[r2SCAN] As2Ba2Ni (Cmce, No. 64): maximum magnetic moment on an individual atom = 0.65 μ_B, volume magnetization μ_0M = 0.00 T, lowest energy among non-FM spin configurations, referenced to FM = -21 meV per magnetic atom
[r2SCAN] CaLi2NiS3 (R3m, No. 160) (remark: the magnetic order is undecided): maximum magnetic moment on an individual atom = 1.49 μ_B, volume magnetization μ_0M = 0.20 T, lowest energy among non-FM spin configurations, referenced to FM = 0.0 meV per magnetic atom
[HSE06] CrTi2O5 (C2/c): maximum magnetic moment on an individual atom = 2.44 μ_B, volume magnetization μ_0M = 0.28 T, lowest energy among non-FM spin configurations, referenced to FM = -12 meV per magnetic atom
[r2SCAN] InPbS4Ti (Pnma, No. 62) (remark: the magnetic order is undecided): maximum magnetic moment on an individual atom = 0.71 μ_B, volume magnetization μ_0M = 0.08 T, absolute value of the spin polarization at E_F = 93 %, lowest energy among non-FM spin configurations, referenced to FM = 1 meV per magnetic atom
[r2SCAN] Ir4La8Rh (R-3m, No. 166) (remark: the magnetic order is undecided): maximum magnetic moment on an individual atom = 0.02 μ_B, volume magnetization μ_0M = 0.01 T, absolute value of the spin polarization at E_F = 13 %
[r2SCAN] RhY2Zr2 (I4/mmm, No. 139) (remark: the magnetic order is undecided): maximum magnetic moment on an individual atom = 0.24 μ_B, volume magnetization μ_0M = 0.13 T, absolute value of the spin polarization at E_F = 28 %, lowest energy among non-FM spin configurations, referenced to FM = 3 meV per magnetic atom
[r²SCAN+U] Mn3NdO12V4 (Im-3, No. 204) (remark: 4f moments left out): maximum magnetic moment on an individual atom = 3.65 μ_B, volume magnetization μ_0M = 1.12 T, lowest energy among non-FM spin configurations, referenced to FM = 21 meV per magnetic atom
[r2SCAN] GeLaMn2Si (I4mm, No. 107): maximum magnetic moment on an individual atom = 3.63 μ_B, volume magnetization μ_0M = 0.00 T, absolute value of the spin polarization at E_F = 0.00 %, lowest energy among non-FM spin configurations, referenced to FM = -125 meV per magnetic atom